DFT results

Task: estimate the PET-OMAD-S (machine-learned potential) result for trigonal MgZn₂Se₃ (magnesium zinc selenide) (P3m1, no. 156).
Answer: lowest zone-center optical phonon frequency (negative if imaginary) 44.35 cm⁻¹, average linear CTE at room temperature 6.325 ×10⁻⁶ K⁻¹, heat-capacity-weighted average of the mode Grüneisen parameters at room temperature 0.640, molar heat capacity at constant pressure and 300 K 141.18 J/(mol K) and entropy at 298.15 K 214.68 J/(mol K)

Task: estimate the DFT (PBEsol) result for tetragonal Zr₂N₂O (I4/mmm, no. 139).
Answer: lowest zone-center optical phonon frequency (negative if imaginary) 164.2 cm⁻¹, heat-capacity-weighted average of the mode Grüneisen parameters at room temperature 0.126, molar heat capacity at constant pressure and 300 K 93.30 J/(mol K) and entropy at 298.15 K 94.45 J/(mol K)

Q: What does DFT (PBEsol) give for orthorhombic ordered Ga₀.₄Al₀.₆Sb (Imm2, no. 44)?
A: The lowest zone-center optical phonon frequency (negative if imaginary) is 48.38 cm⁻¹, the average linear CTE at room temperature is 4.266 ×10⁻⁶ K⁻¹, the heat-capacity-weighted average of the mode Grüneisen parameters at room temperature is 0.512, the molar heat capacity at constant pressure and 300 K is 46.44 J/(mol K) and the entropy at 298.15 K is 71.70 J/(mol K).

Q: What does DFT (PBEsol) give for rhombohedral InBiS₂ (indium bismuth sulfide) (R3m, no. 160)?
A: The lowest zone-center optical phonon frequency (negative if imaginary) is 48.25 cm⁻¹, the average linear CTE at room temperature is 13.20 ×10⁻⁶ K⁻¹, the heat-capacity-weighted average of the mode Grüneisen parameters at room temperature is 0.886, the molar heat capacity at constant pressure and 300 K is 97.48 J/(mol K) and the entropy at 298.15 K is 177.08 J/(mol K).

Task: estimate the PET-OMAD-S (machine-learned potential) result for hexagonal intermetallic CuPd (P6̄m2, no. 187).
Answer: lowest zone-center optical phonon frequency (negative if imaginary) 111.3 cm⁻¹, average linear CTE at room temperature 13.01 ×10⁻⁶ K⁻¹, linear thermal expansion coefficient perpendicular to the c axis at room temperature 12.54 ×10⁻⁶ K⁻¹, linear thermal expansivity along c at room temperature 13.95 ×10⁻⁶ K⁻¹, heat-capacity-weighted average of the mode Grüneisen parameters at room temperature 2.268 and molar heat capacity at constant pressure and 300 K 48.72 J/(mol K)

Task: estimate the DFT (PBEsol) result for orthorhombic intermetallic Mo₂RhCu (Pmmm, no. 47).
Answer: lowest zone-center optical phonon frequency (negative if imaginary) 117.7 cm⁻¹, average linear CTE at room temperature 7.804 ×10⁻⁶ K⁻¹, heat-capacity-weighted average of the mode Grüneisen parameters at room temperature 2.125, molar heat capacity at constant pressure and 300 K 97.04 J/(mol K) and entropy at 298.15 K 125.48 J/(mol K)

Q: What does PET-OMAD-S (machine-learned potential) give for MgPt2Al (P4/mmm)?
A: The lowest zone-center optical phonon frequency (negative if imaginary) is 90.54 cm⁻¹, the average linear CTE at room temperature is 11.60 ×10⁻⁶ K⁻¹, the heat-capacity-weighted average of the mode Grüneisen parameters at room temperature is 2.191, the molar heat capacity at constant pressure and 300 K is 93.72 J/(mol K) and the entropy at 298.15 K is 128.72 J/(mol K).

Q: What does PET-OMAD-S (machine-learned potential) give for TaMo (Fd-3m)?
A: The lowest zone-center optical phonon frequency (negative if imaginary) is 169.7 cm⁻¹, the average linear CTE at room temperature is 6.094 ×10⁻⁶ K⁻¹, the heat-capacity-weighted average of the mode Grüneisen parameters at room temperature is 1.686, the molar heat capacity at constant pressure and 300 K is 47.66 J/(mol K) and the entropy at 298.15 K is 65.58 J/(mol K).

Task: estimate the PET-OMAD-S (machine-learned potential) result for tetragonal ordered W₀.₅Mo₀.₅Rh (P4/mmm, no. 123).
Answer: lowest zone-center optical phonon frequency (negative if imaginary) 117.6 cm⁻¹, average linear CTE at room temperature 9.679 ×10⁻⁶ K⁻¹, linear thermal expansion coefficient perpendicular to the c axis at room temperature 9.849 ×10⁻⁶ K⁻¹, linear thermal expansivity along c at room temperature 9.338 ×10⁻⁶ K⁻¹, heat-capacity-weighted average of the mode Grüneisen parameters at room temperature 2.804 and molar heat capacity at constant pressure and 300 K 48.60 J/(mol K)

Q: What does DFT (r2SCAN) give for RuB (P-6m2)?
A: The lowest zone-center optical phonon frequency (negative if imaginary) is 536.0 cm⁻¹, the average linear CTE at room temperature is 5.107 ×10⁻⁶ K⁻¹, the linear thermal expansion coefficient perpendicular to the c axis at room temperature is 5.232 ×10⁻⁶ K⁻¹, the linear thermal expansivity along c at room temperature is 4.858 ×10⁻⁶ K⁻¹, the heat-capacity-weighted average of the mode Grüneisen parameters at room temperature is 1.613 and the molar heat capacity at constant pressure and 300 K is 37.50 J/(mol K).

Task: estimate the DFT (r2SCAN) result for cubic intermetallic NbRuCuAl (F4̄3m, no. 216).
Answer: lowest zone-center optical phonon frequency (negative if imaginary) 126.9 cm⁻¹, average linear CTE at room temperature 8.970 ×10⁻⁶ K⁻¹, heat-capacity-weighted average of the mode Grüneisen parameters at room temperature 1.988, molar heat capacity at constant pressure and 300 K 96.28 J/(mol K) and entropy at 298.15 K 129.76 J/(mol K)

Task: estimate the DFT (PBEsol) result for SnHfSi2O8 (Cmmm).
Answer: lowest zone-center optical phonon frequency (negative if imaginary) 89.25 cm⁻¹, mean high-frequency relative permittivity 4.201, average linear CTE at room temperature 4.248 ×10⁻⁶ K⁻¹, heat-capacity-weighted average of the mode Grüneisen parameters at room temperature 1.101, molar heat capacity at constant pressure and 300 K 208.3 J/(mol K) and entropy at 298.15 K 175.0 J/(mol K)

Q: What does DFT (r2SCAN) give for monoclinic Sc₅YN₆ (scandium yttrium nitride) (P2/m, no. 10)?
A: The lowest zone-center optical phonon frequency (negative if imaginary) is 160.6 cm⁻¹, the average linear CTE at room temperature is 7.956 ×10⁻⁶ K⁻¹, the heat-capacity-weighted average of the mode Grüneisen parameters at room temperature is 1.812, the molar heat capacity at constant pressure and 300 K is 234.0 J/(mol K) and the entropy at 298.15 K is 197.6 J/(mol K).

Q: What does PET-OMAD-S (machine-learned potential) give for monoclinic ordered Ga₀.₅Al₀.₅P (P2₁/m, no. 11)?
A: The lowest zone-center optical phonon frequency (negative if imaginary) is 59.21 cm⁻¹, the average linear CTE at room temperature is 4.626 ×10⁻⁶ K⁻¹, the heat-capacity-weighted average of the mode Grüneisen parameters at room temperature is 0.592, the molar heat capacity at constant pressure and 300 K is 42.94 J/(mol K) and the entropy at 298.15 K is 49.58 J/(mol K).

Task: estimate the DFT (r2SCAN) result for Hf2N2S (P-3m1).
Answer: lowest zone-center optical phonon frequency (negative if imaginary) 122.5 cm⁻¹, average linear CTE at room temperature 6.579 ×10⁻⁶ K⁻¹, linear thermal expansion coefficient perpendicular to the c axis at room temperature 5.146 ×10⁻⁶ K⁻¹, linear thermal expansivity along c at room temperature 9.445 ×10⁻⁶ K⁻¹, heat-capacity-weighted average of the mode Grüneisen parameters at room temperature 1.563 and molar heat capacity at constant pressure and 300 K 98.15 J/(mol K)

Q: What does DFT (PBEsol) give for monoclinic BaAs₂Bi (C2/m, no. 12)?
A: The lowest zone-center optical phonon frequency (negative if imaginary) is 26.70 cm⁻¹, the average linear CTE at room temperature is 15.79 ×10⁻⁶ K⁻¹, the heat-capacity-weighted average of the mode Grüneisen parameters at room temperature is 1.157, the molar heat capacity at constant pressure and 300 K is 98.88 J/(mol K) and the entropy at 298.15 K is 190.56 J/(mol K).